First-principles data

At the r²SCAN+rVV10 level, C₁₀H₂₀N₂NiS₄ in P2₁/c, no. 14 shows a convex hull distance ΔE_hull of 110 meV/atom, a cohesion energy of 4.22 eV/atom and a D_calc of 1.56 g/cc.

At the r²SCAN+SOC level, AgCuIn₂Te₄ in I-4, no. 82 shows a SO split-off energy of 0.56 eV, a valence-band spin splitting of 0.00 meV, a coefficient α of the SOC-induced valence-band spin splitting of 0.07 eV Å, a conduction-band spin splitting of 0.00 meV and a SOC-induced spin-splitting parameter α (conduction band) of 0.13 eV Å.